Simulation summary

ScIr2Zn (P4/mmm) / r2SCAN meta-GGA / elastic stiffness constant C11: 293 GPa / elastic stiffness constant C12: 155 GPa / elastic stiffness constant C13: 148 GPa / elastic stiffness constant C33: 323 GPa / elastic stiffness constant C44: 98.6 GPa / elastic stiffness constant C66: 120 GPa
Y2CoTiO6 (P21/c) / r²SCAN+U / elastic stiffness constant C44: 111 GPa / elastic stiffness constant C55: 79.6 GPa / elastic stiffness constant C66: 72.2 GPa / elastic stiffness constant C15: -0.5 GPa / elastic stiffness constant C25: -3.0 GPa / elastic stiffness constant C35: 7.5 GPa
Sr2Zn3Al2 (C2/m) / r2SCAN meta-GGA / elastic stiffness constant C11: 81.9 GPa / elastic stiffness constant C12: 34.1 GPa / elastic stiffness constant C13: 14.4 GPa / elastic stiffness constant C22: 86.8 GPa / elastic stiffness constant C23: 38.1 GPa / elastic stiffness constant C33: 80.5 GPa
Y5NiRu4 (P4/mmm) / r2SCAN meta-GGA / elastic stiffness constant C11: 209 GPa / elastic stiffness constant C12: 63.9 GPa / elastic stiffness constant C13: 66.4 GPa / elastic stiffness constant C33: 199 GPa / elastic stiffness constant C44: 38.5 GPa / elastic stiffness constant C66: 38.7 GPa
PZT 75/25 (Pb4Zr3TiO12) (Pm) / r2SCAN meta-GGA / elastic stiffness constant C46: 12.6 GPa
ThRe4Si2 (thorium rhenium silicide) (Pnnm) / r2SCAN meta-GGA / elastic stiffness constant C44: 149 GPa / elastic stiffness constant C55: 141 GPa / elastic stiffness constant C66: 149 GPa
Sr2RhN (strontium rhodium nitride) (P4/mmm) / r²SCAN+rVV10 / elastic stiffness constant C11: 101 GPa / elastic stiffness constant C12: 22.8 GPa / elastic stiffness constant C13: 19.9 GPa / elastic stiffness constant C33: 291 GPa / elastic stiffness constant C44: 9.0 GPa / elastic stiffness constant C66: 29.5 GPa
Pr3Ni intermetallic (Pnma) / r2SCAN meta-GGA / elastic stiffness constant C11: 72.1 GPa / elastic stiffness constant C12: 19.3 GPa / elastic stiffness constant C13: 30.1 GPa / elastic stiffness constant C22: 53.9 GPa / elastic stiffness constant C23: 31.1 GPa / elastic stiffness constant C33: 60.1 GPa
Mg(VO)2(PO4)2 (C2/m) / r²SCAN+U / elastic stiffness constant C46: 16.3 GPa
calcium pyroborate (Ca2B2O5) (P21/c) / r2SCAN meta-GGA / elastic stiffness constant C44: 38.8 GPa / elastic stiffness constant C55: 40.2 GPa / elastic stiffness constant C66: 41.9 GPa / elastic stiffness constant C15: -8.6 GPa / elastic stiffness constant C25: -16.5 GPa / elastic stiffness constant C35: -38.0 GPa
anti-Ruddlesden-Popper Ba4Bi2O / r²SCAN+rVV10 / elastic stiffness constant C11: 73.8 GPa / elastic stiffness constant C12: 21.4 GPa / elastic stiffness constant C13: 21.1 GPa / elastic stiffness constant C33: 61.4 GPa / elastic stiffness constant C44: 18.5 GPa / elastic stiffness constant C66: 26.5 GPa
HoCoSi (holmium cobalt silicide) (Pnma) / r2SCAN meta-GGA / elastic stiffness constant C44: 89.8 GPa / elastic stiffness constant C55: 63.6 GPa / elastic stiffness constant C66: 86.8 GPa
Ba5PtAu2O (barium platinum gold oxide) (Cmc21) / r2SCAN meta-GGA / elastic stiffness constant C44: 6.4 GPa / elastic stiffness constant C55: 15.9 GPa / elastic stiffness constant C66: 12.6 GPa
CaAuP (calcium gold phosphide) (P63/mmc) / r2SCAN meta-GGA / elastic stiffness constant C11: 176 GPa / elastic stiffness constant C12: 87.5 GPa / elastic stiffness constant C13: 32.3 GPa / elastic stiffness constant C33: 97.9 GPa / elastic stiffness constant C44: 30.4 GPa
ScAgAl2 (Pnma) / r2SCAN meta-GGA / elastic stiffness constant C11: 152 GPa / elastic stiffness constant C12: 55.2 GPa / elastic stiffness constant C13: 67.7 GPa / elastic stiffness constant C22: 166 GPa / elastic stiffness constant C23: 61.5 GPa / elastic stiffness constant C33: 166 GPa
ErPdSi (erbium palladium silicide) (Pmmn) / r2SCAN meta-GGA / elastic stiffness constant C44: 51.3 GPa / elastic stiffness constant C55: 73.4 GPa / elastic stiffness constant C66: 54.2 GPa
CaBi6V4O20 (calcium bismuth vanadium oxide) (P-1) / r2SCAN meta-GGA / elastic stiffness constant C11: 117 GPa / elastic stiffness constant C12: 14.7 GPa / elastic stiffness constant C13: 35.6 GPa / elastic stiffness constant C22: 109 GPa / elastic stiffness constant C23: 41.8 GPa / elastic stiffness constant C33: 72.5 GPa
ScMn2Al5 (I4/mmm) / r2SCAN meta-GGA / elastic stiffness constant C11: 177 GPa / elastic stiffness constant C12: 36.1 GPa / elastic stiffness constant C13: 39.7 GPa / elastic stiffness constant C33: 183 GPa / elastic stiffness constant C44: 92.5 GPa / elastic stiffness constant C66: 92.7 GPa
IrV3O9 (C2/c) / r²SCAN+U / elastic stiffness constant C44: 22.0 GPa / elastic stiffness constant C55: 38.8 GPa / elastic stiffness constant C66: 38.0 GPa / elastic stiffness constant C15: -4.6 GPa / elastic stiffness constant C25: 9.3 GPa / elastic stiffness constant C35: 8.4 GPa
C12H10B2N2O2 (P21/c) / r²SCAN+rVV10 / elastic stiffness constant C44: 10.0 GPa / elastic stiffness constant C55: 5.7 GPa / elastic stiffness constant C66: 10.5 GPa / elastic stiffness constant C15: -2.0 GPa / elastic stiffness constant C25: 0.3 GPa / elastic stiffness constant C35: -5.5 GPa
MgNiSi2 (P21/m) / r2SCAN meta-GGA / elastic stiffness constant C11: 153 GPa / elastic stiffness constant C12: 73.1 GPa / elastic stiffness constant C13: 67.2 GPa / elastic stiffness constant C22: 223 GPa / elastic stiffness constant C23: 77.2 GPa / elastic stiffness constant C33: 260 GPa
HfTi6Mn2 (C2/m) / r2SCAN meta-GGA / elastic stiffness constant C44: 45.0 GPa / elastic stiffness constant C55: 59.5 GPa / elastic stiffness constant C66: 57.6 GPa / elastic stiffness constant C15: -16.7 GPa / elastic stiffness constant C25: 1.1 GPa / elastic stiffness constant C35: 11.4 GPa
Hf2PS2 (R-3m) / r²SCAN+rVV10 / elastic stiffness constant C11: 178 GPa / elastic stiffness constant C12: 41.8 GPa / elastic stiffness constant C13: 16.4 GPa / elastic stiffness constant C33: 56.4 GPa / elastic stiffness constant C44: 15.1 GPa / elastic stiffness constant C14: -5.7 GPa
Ba3Pt7Al2 intermetallic (R-3m) / r2SCAN meta-GGA / elastic stiffness constant C11: 173 GPa / elastic stiffness constant C12: 74.3 GPa / elastic stiffness constant C13: 80.0 GPa / elastic stiffness constant C33: 173 GPa / elastic stiffness constant C44: 38.8 GPa / elastic stiffness constant C14: 7.5 GPa
Y2RhPt3In2 (P3m1) / r2SCAN meta-GGA / elastic stiffness constant C11: 199 GPa / elastic stiffness constant C12: 122 GPa / elastic stiffness constant C13: 97.3 GPa / elastic stiffness constant C33: 172 GPa / elastic stiffness constant C44: 45.5 GPa / elastic stiffness constant C14: 2.6 GPa
Ca2TiSn2O8 (calcium titanium tin oxide) (C2/m) / r2SCAN meta-GGA / elastic stiffness constant C44: 69.9 GPa / elastic stiffness constant C55: 53.7 GPa / elastic stiffness constant C66: 36.1 GPa / elastic stiffness constant C15: -1.2 GPa / elastic stiffness constant C25: -8.6 GPa / elastic stiffness constant C35: -26.8 GPa
HfRhIn intermetallic (P-62m) / r2SCAN meta-GGA / elastic stiffness constant C11: 215 GPa / elastic stiffness constant C12: 167 GPa / elastic stiffness constant C13: 119 GPa / elastic stiffness constant C44: 78.6 GPa
Ni5V(PO4)6 (R3) / r²SCAN+U / elastic stiffness constant C11: 183 GPa / elastic stiffness constant C12: 72.4 GPa / elastic stiffness constant C13: 72.5 GPa / elastic stiffness constant C33: 192 GPa / elastic stiffness constant C44: 43.0 GPa / elastic stiffness constant C14: 0.5 GPa
SrGa2Te4 (strontium gallium telluride) (Cccm) / r²SCAN+rVV10 / elastic stiffness constant C11: 70.5 GPa / elastic stiffness constant C12: 15.9 GPa / elastic stiffness constant C13: 14.1 GPa / elastic stiffness constant C22: 50.8 GPa / elastic stiffness constant C23: 12.3 GPa / elastic stiffness constant C33: 51.4 GPa
TiZn2 intermetallic (Fd-3m) / r2SCAN meta-GGA / elastic stiffness constant C11: 219 GPa / elastic stiffness constant C12: 68.6 GPa / elastic stiffness constant C44: 81.5 GPa
Sc6SiAs2Te3 (C2/m) / r2SCAN meta-GGA / elastic stiffness constant C46: -6.4 GPa
BaSr2SnO5 (barium strontium tin oxide) (Immm) / r2SCAN meta-GGA / elastic stiffness constant C11: 213 GPa / elastic stiffness constant C12: 44.6 GPa / elastic stiffness constant C13: 71.2 GPa / elastic stiffness constant C22: 200 GPa / elastic stiffness constant C23: 58.1 GPa / elastic stiffness constant C33: 226 GPa